Calculated properties

- rhombohedral Ta6Mo (R-3m): r2SCAN shear modulus μ 67.5 GPa, tensile modulus 183 GPa, negative ratio of transverse to axial strain 0.36, calculated density 15.9 g/cm3, K 211 GPa, Ranganathan–Ostoja-Starzewski anisotropy index 0.01
- As in place of Ge or Si at the interface of NiSi0.5Ge0.5(010) on Si0.5Ge0.5(001), 1.62×10¹⁴ per cm²: r2SCAN (remark: a nearly equal site gives another shift; an idealized interface; this method failed its lab check) ΔSBH for electrons (doped − undoped) -0.14 eV
- orthorhombic La3InSe6 (Cmc2_1): HSE06 calculated bandgap 2.55 eV
- trirutile-type LiV2F6: r²SCAN+U V 3d PDOS at EF (states/eV/V atom) 1.01, F 2p PDOS at EF (states/eV/F atom) 0.039
- monoclinic Co8Rh3 (C2/m): r2SCAN calculated bandgap 0.00 eV
- monoclinic NaBeZnAs2 (C2/m): r2SCAN electric field gradient Vzz at Na 0.81 ×10²¹ V/m², asymmetry parameter η of the Na EFG tensor 0.24, magnitude of the Na quadrupole coupling constant 2.05 MHz, highest Na NQR frequency 1.03 MHz, electric field gradient Vzz at Be -0.108 ×10²¹ V/m², asymmetry parameter η of the Be EFG tensor 0.61
- CaIr2O6 (P-31m): r2SCAN (remark: without LO-TO splitting) ω_max(Γ) 683 cm-1
- monoclinic dibarium magnesium disilicate, K_{Ba}: r²SCAN with HSE06 band edges (remark: further charges may be stable) (-1/0) charge transition level above the VBM 1.49 eV, (-1/0) charge transition level below the CBM 4.76 eV
- orthorhombic Y6Ga2Al (Immm): r2SCAN Y 4d PDOS at EF (states/eV/Y atom) 0.50, Ga 4s PDOS at EF (states/eV/Ga atom) 0.007, Ga 4p PDOS at EF (states/eV/Ga atom) 0.19, Al 3p PDOS at EF (states/eV/Al atom) 0.088
- MoRu (Cmmm): PBEsol+DMFT at 600 K with a fixed double counting share of the density of states projected onto magnetic ions at the poorer gap edge in dynamical mean-field theory (0 if there is no gap or a wide band sets it) 0.00 %
- CoRh6Zn (C2/m): r2SCAN bulk modulus B 243 GPa
- orthorhombic Fr3CsPt2H4 (Amm2), (100) plane strained biaxially by +3%: r2SCAN lowest q = 0 optical phonon frequency ν_opt (minus sign if imaginary) 14.57 cm-1
- monoclinic Li4FeIrO6 (C2): r²SCAN+U ΔE to next VB (same spin) 0.34 eV
- tetragonal Ni2VSe4 (P-42m): r²SCAN+rVV10 net spin moment 0.00 Bohr magnetons per atom
- RaCeAs2 (R-3m): r²SCAN+rVV10 E above hull 49 meV atom⁻¹, cohesive energy per atom 4.42 eV/atom, calculated density 6.69 g/cm3, ΔHf (incl. SOC) -1.395 eV/atom
- AlTi6N4 (P63/mmc): r2SCAN (remark: the magnetic order is undecided) net spin moment 0.05 Bohr magnetons per atom
- triclinic C16H17ClN4OS (P-1): r²SCAN+rVV10 shifted to the HSE06 gap direct absorption onset at α = 1 μm⁻¹ 4.05 eV, calculated absorption edge offset above Eg 0.13 eV, direct absorption onset at α = 10 μm⁻¹ 4.15 eV, linear absorption coefficient (direct transitions, 589 nm) 0.00 per μm, ideal solar cell efficiency for a 0.5 μm thick absorber with direct absorption only 0.0 %
- monoclinic KSr2RuNb2O9 (P2/m): PBEsol average volume per atom 12.5 Å³ per atom
- trigonal UCu2P2 (P-3m1), (10-10) plane strained biaxially by +0.75%: PBEsol average volume per atom 16.3 Å³ per atom
- Al4GeP4S (P3m1): HSE06+D3 heat of formation -0.59 eV/atom
- orthorhombic inverse perovskite Ca3GeO(121) surface (Pnma), terminated by 4 Ca over Ca, from the bulk band edges: r2SCAN (remark: The ionisation energy lies outside the usual range, so it may be wrong) CBM depth below vacuum 1.26 eV
- orthorhombic NbO(AsO4) (Pna2_1): r2SCAN stiffness coefficient c44 67.7 GPa, stiffness coefficient c55 30.0 GPa, stiffness coefficient c66 21.5 GPa
- orthorhombic Pd8Sn2B (Immm): r2SCAN ρ × λ (worst axis) 18.7 ×10⁻¹⁶ Ω m²
- tetragonal Sc5Ag (P4/mmm): r2SCAN ε2^inter(3 eV) 8.7, ε2^inter(5 eV) 3.7